| crystal | space group | theory | spontaneous electric polarisation (Ps) [μC/cm²] |
|---|---|---|---|
| Li3SbS4 | Pmn21 | rev-vdW-DF2, at 0 K, by one route | 58.0 |
| ice VIII (H2O) | I41/amd | rev-vdW-DF2, at 0 K, by one route | 0.0 |
| CaSn₂F₆ | P1 | r2SCAN+rVV10, at 0 K, by one route | 40.9 |
| K₂SiO₃ | Cmcm | r2SCAN+rVV10, at 0 K, by one route | 0.0 |